DFT results

2D heterostructure PtSTe/HfSe2 by HSE06 with r2SCAN's spin-orbit shift => calculated Eg(bottom layer) 1.132 eV, calculated Eg(top layer) 1.230 eV
CdS(100) [F-43m]/PtAs2(100) [Pa-3] interface by r2SCAN+rVV10 with HSE06 band edges => hole barrier from the film into the substrate -1.46 eV